Calculations on Tl3Ho (space group Pm-3m, No. 221) with r²SCAN yield a bulk modulus of 56 GPa.
Calculations on TaSe3 (space group P21/m) with r2SCAN+rVV10 yield a bulk modulus of 46 GPa.
Calculations on La3PtSe2 (space group Immm) with r2SCAN+rVV10 yield a bulk modulus of 71 GPa.
Calculations on half-Heusler NiTiGe (space group F-43m, No. 216) with r²SCAN yield a bulk modulus of 160 GPa.
Calculations on NaSbTeO6 (space group P312, No. 149) with r2SCAN+rVV10 yield a bulk modulus of 73 GPa.
Calculations on TlRb2Cs3Br6 (space group C2/m, No. 12) with r2SCAN+rVV10 yield a bulk modulus of 16 GPa.
Calculations on Sc5Ge3 (space group P6_3/mcm, No. 193) with r²SCAN yield a bulk modulus of 91 GPa.
With r²SCAN, we obtain for V2ScO4 (space group P3_1, No. 144) a bulk modulus of 154 GPa.
With r2SCAN+rVV10, we obtain for BiBa3O (space group Pm-3m, No. 221) a bulk modulus of 43 GPa.
With r2SCAN+rVV10, we obtain for AgHgI2 (space group P-1) a bulk modulus of 17 GPa.
Calculations on Cu4NiU (space group F-43m, No. 216) with GGA-PBEsol yield a bulk modulus of 171 GPa.
With GGA-PBEsol, we obtain for PtAu2Zn3 (space group P4/mmm) a bulk modulus of 159 GPa.
With r²SCAN, we obtain for Zr4Zn2O (space group C2/m) a bulk modulus of 131 GPa.
With r²SCAN, we obtain for Ni3Y2P4 (space group P-4m2, No. 115) a bulk modulus of 142 GPa.
With GGA-PBEsol, we obtain for AlRh2Ta (space group P4/mmm, No. 123) a bulk modulus of 237 GPa.
With r²SCAN, we obtain for SnYF7 (space group P2_1/c, No. 14) a bulk modulus of 53 GPa.
With r²SCAN, we obtain for CuNi2Si (space group Fm-3m, No. 225) a bulk modulus of 218 GPa.
Calculations on Bi3NaO3SICl (space group Pmma, No. 51) with r2SCAN+rVV10 yield a bulk modulus of 38 GPa.
Calculations on Mo2MgO7 (space group P2_1/c, No. 14) with r²SCAN yield a bulk modulus of 32 GPa.
With GGA-PBEsol, we obtain for Y10PN (space group P2/m) a bulk modulus of 48 GPa.
With GGA-PBEsol, we obtain for Al2In4N3Sb3 (space group P3m1, No. 156) a bulk modulus of 67 GPa.
Calculations on TbCo2B2 (space group I4/mmm) with r²SCAN yield a bulk modulus of 157 GPa.
Calculations on SnAu2Sr2 (space group Immm, No. 71) with r²SCAN yield a bulk modulus of 53 GPa.
With r²SCAN, we obtain for Ca3TeO6 (space group R-3) a bulk modulus of 112 GPa.